## tetragonal LiGdBr4 (space group I4_1/a, tetragonal)
r²SCAN+rVV10 results
energy separation to the next conduction band of the same spin: 0.00 eV
absolute energy difference between the majority- and minority-spin conduction band edges: 1.05 eV
m_h*: 2.2 mₑ
hole density-of-states effective mass: 4.7 mₑ
effective valence band density of states (300 K): 2.5e+20 cm^-3
separation of the two highest valence bands in the VBM spin channel: 0.00 eV